Computed values

With r2SCAN+rVV10, we obtain for P-62m TaN (10-11) on I4_1/a SrWO4 (001) (remark: this method failed a lab check: work of separation) an ideal work of separation (W_sep) of 1.54 J m-2. With r2SCAN+rVV10, we obtain for P-4m2 AlInAs2(100) [zincblende (110)] on Fm-3m SrF2(110) an ideal work of separation (W_sep) of 1.09 J m-2, a shortest nearest-neighbour distance across the interface of 1.79 angstrom and an interface dipole potential step ΔV of 3.04 eV. With r2SCAN+rVV10, we obtain for CuAu(101) on B-ended VB2(0001) (aluminium diboride structure) a separation work of 2.76 J m-2, an adhesion energy Wad (capped at twice the metal's surface energy) of 2.76 J m-2, a Young–Dupré contact angle of 16 degrees and a metal–substrate distance of 2.00 angstrom. Calculations on Fm-3m ZrN (100) on P4/mmm Sr2Nb5O9 (001) with r2SCAN+rVV10 yield an ideal work of separation (W_sep) of 1.38 J m-2, a shortest nearest-neighbour distance across the interface of 2.30 angstrom and a contact potential difference Φ(ZrN) − Φ(Sr2Nb5O9) of -0.77 eV. Calculations on P63/mcm Hf5Al3N(10-10) on Fm-3m Ag(110) with r2SCAN+rVV10 yield an ideal work of separation (W_sep) of 2.63 J m-2, a shortest nearest-neighbour distance across the interface of 2.54 angstrom and a contact potential difference Φ(Hf5Al3N) − Φ(Ag) of 0.52 eV. Calculations on Pm-3m LuMg (110) on Cmc2_1 Gd3GaO6 (110) with r2SCAN+rVV10 (remark: this method failed a lab check: work of separation) yield an ideal work of separation (W_sep) of 2.50 J m-2. Calculations on P4_2/mnm GeO2 (100) on P6_3/mmc MoSe2 (0001) with r2SCAN+rVV10 yield an ideal work of separation (W_sep) of 0.317 J m-2, a shortest nearest-neighbour distance across the interface of 3.15 angstrom and an interface dipole potential step ΔV of 0.482 eV. Calculations on Pm-3m HoMg (100) on Fm-3m NaCl (100) with r2SCAN+rVV10 (remark: this method failed a lab check: work of separation) yield an ideal work of separation (W_sep) of 0.406 J m-2. Calculations on P-3m1 SrMg2As2(0001) on R-3m Bi2Te3(0001) with r2SCAN+rVV10 yield an ideal work of separation (W_sep) of 0.46 J m-2 and a shortest nearest-neighbour distance across the interface of 2.97 angstrom. Calculations on Fddd TiSi2(010) on Pnnm CaBr2(110) with r2SCAN+rVV10 (remark: this method failed a lab check: work of separation) yield an ideal work of separation (W_sep) of 0.45 J m-2. With r2SCAN+rVV10, we obtain for P63/mmc Pt2Si3(10-10) on Fm-3m HfN(100) an ideal work of separation (W_sep) of 2.19 J m-2, a shortest nearest-neighbour distance across the interface of 1.88 angstrom and a contact potential difference Φ(Pt2Si3) − Φ(HfN) of 2.77 eV. Calculations on Ni (001) in contact with fluorite-structured BaF2 (111) with r2SCAN+rVV10 (remark: this method failed a lab check: a work of adhesion's change between two substrates) yield a separation work of 0.69 J m-2, an adhesion energy Wad (capped at twice the metal's surface energy) of 0.69 J m-2 and a Young–Dupré contact angle of 140 degrees. With r2SCAN+rVV10, we obtain for Fm-3m Cs2TeBr6 (100) on P4/nmm Ba2OTe (001) an ideal work of separation (W_sep) of 0.172 J m-2, a shortest nearest-neighbour distance across the interface of 3.65 angstrom and an interface dipole potential step ΔV of -0.400 eV. Calculations on P4/nmm LaOF (101) on P6_3mc CdS (10-10) with r2SCAN+rVV10 yield an ideal work of separation (W_sep) of 0.923 J m-2, a shortest nearest-neighbour distance across the interface of 2.23 angstrom and an interface dipole potential step ΔV of -1.23 eV. Calculations on P42/mnm Ti2N(110) on I41md NbP(101) with r2SCAN+rVV10 yield an ideal work of separation (W_sep) of 4.72 J m-2, a shortest nearest-neighbour distance across the interface of 2.37 angstrom and a contact potential difference Φ(Ti2N) − Φ(NbP) of -1.68 eV. Calculations on Pbcn W2C (101) on Pm-3m NiAl (111) with r2SCAN+rVV10 yield an ideal work of separation (W_sep) of 4.68 J m-2, a shortest nearest-neighbour distance across the interface of 1.99 angstrom and a contact potential difference Φ(W2C) − Φ(NiAl) of -0.14 eV. With r2SCAN+rVV10, we obtain for I4/mmm NbGa3 (101) on P2/c ScTaO4 (010) (remark: this method failed a lab check: work of separation) an ideal work of separation (W_sep) of 0.964 J m-2. Calculations on Pca2_1 CoAsS (010) on P6_3/mmc MoSe2 (0001) with r2SCAN+rVV10 yield an ideal work of separation (W_sep) of 0.339 J m-2, a shortest nearest-neighbour distance across the interface of 3.26 angstrom and an interface dipole potential step ΔV of 0.0628 eV. With r2SCAN+rVV10, we obtain for Cmcm NbB (010) on Fm-3m TiC (100) an ideal work of separation (W_sep) of 3.74 J m-2, a shortest nearest-neighbour distance across the interface of 1.69 angstrom and a contact potential difference Φ(NbB) − Φ(TiC) of -0.513 eV. With r2SCAN+rVV10, we obtain for P6/mmm MgB2 (10-11) on Fd-3m Si (110) (remark: this method failed a lab check: work of separation) an ideal work of separation (W_sep) of 2.31 J m-2. Calculations on W (110) in contact with anti-CdI2-structured Nb2C (01−12) with r2SCAN+rVV10 yield a separation work of 4.19 J m-2, an adhesion energy Wad (capped at twice the metal's surface energy) of 4.19 J m-2, a Young–Dupré contact angle of 85.9 degrees and a metal–substrate distance of 1.77 angstrom. Calculations on Pm-3m YPt3 (110) on Pnma La2TiO5 (100) with r2SCAN+rVV10 (remark: this method failed a lab check: work of separation) yield an ideal work of separation (W_sep) of 2.23 J m-2. Calculations on I4_1/amd YSi2 (001) on R-3m Bi (0001) with r2SCAN+rVV10 yield an ideal work of separation (W_sep) of 0.688 J m-2, a shortest nearest-neighbour distance across the interface of 2.92 angstrom and a contact potential difference Φ(YSi2) − Φ(Bi) of 0.330 eV. With r2SCAN+rVV10, we obtain for P6_3mc CdS (11-20) on P-3m1 SrMg2N2 (10-11) an ideal work of separation (W_sep) of 0.65 J m-2, a shortest nearest-neighbour distance across the interface of 2.20 angstrom and an interface dipole potential step ΔV of 1.58 eV.